Calculated properties

Formula, Space group, Case, Theory, Remark, Result
Ge2 N2 O1, Cmc21, N-on-Ge antisite, HSE06, -, transition level ε(+1/0) measured from the VBM 2.28 eV; transition level ε(+1/0) measured down from the CBM 2.15 eV; transition level ε(0/-1) measured from the VBM 2.70 eV; transition level ε(0/-1) measured down from the CBM 1.73 eV; transition level ε(-1/-2) measured from the VBM 3.80 eV; transition level ε(-1/-2) measured down from the CBM 0.64 eV
wurtzite gallium(III) nitride, P63mc, pair made of a C dopant on a Ga site and the H interstitial, HSE06, -, transition level ε(+2/0) measured from the VBM 2.21 eV; transition level ε(+2/0) measured down from the CBM 0.99 eV
Sr2GeO4, Pna21, "O vacancy, site 4a at 0.25 0.51 0.36", HSE06, further charges may be stable, transition level ε(+2/0) measured from the VBM 3.03 eV; transition level ε(+2/0) measured down from the CBM 2.44 eV
IrPTe, Pbca, O on P's site, HSE06, -, transition level ε(+1/0) measured from the VBM 1.04 eV; transition level ε(+1/0) measured down from the CBM 0.48 eV; transition level ε(0/-1) measured from the VBM 1.17 eV; transition level ε(0/-1) measured down from the CBM 0.36 eV
Ag2ZnSnS4, I-42m, N on S's site, HSE06, -, transition level ε(0/-1) measured from the VBM 0.69 eV; transition level ε(0/-1) measured down from the CBM 0.65 eV
Sr2ZnP2, Ibam, Al on Zn's site, r²SCAN+rVV10 with HSE06 band edges, -, transition level ε(+1/0) measured from the VBM 1.37 eV; transition level ε(+1/0) measured down from the CBM 0.03 eV
ordered Mg0.75Hg0.25Se, Pmn21, "Se monovacancy, 2a position with (x, y, z) = (0, 0.18, 0.37)", HSE06, further charges may be stable, transition level ε(+2/0) measured from the VBM 1.44 eV; transition level ε(+2/0) measured down from the CBM 1.13 eV
a-AlHfO (atomic ratio Al:Hf:O = 25:12.5:62.5), -, "C interstitial, avg. over sites", HSE06, this method failed its lab check; a learned potential made the glass, transition level ε(+4/+3) measured from the VBM 3.28 eV; transition level ε(+4/+3) measured down from the CBM 2.45 eV; transition level ε(+3/+2) measured from the VBM 1.67 eV; transition level ε(+3/+2) measured down from the CBM 4.06 eV; transition level ε(+2/+1) measured from the VBM 3.73 eV; transition level ε(+2/+1) measured down from the CBM 2.00 eV